DFT results

Compound  Symmetry  Case  Functional  Remark  Result
MnZnTeSe  No. 160  -  r2SCAN+rVV10  -  magnetic moment 0.00 Bohr magnetons per atom
AlB3P2As2  No. 156  neutral missing As atom (4-fold site), simulation box of 32 atoms  GFN1-xTB (tight binding)  -  electronic density of states near the Fermi level (within about 0.4 eV) 0.192 states/eV per atom
Al2AsP  P-4m2  Mg on Al's site, in the growth that favours it most  r2SCAN with HSE06 band edges  further charges may be stable  ΔEf(q = 0) with the Fermi energy at the VBM 1.23 eV; ΔEf(q = -1) with the Fermi energy at the VBM 1.73 eV
Cu2BiNaO4  No. 129  -  r2SCAN meta-GGA  -  magnitude of the Cu spin magnetic moment with spin-orbit coupling 0.54 μ_B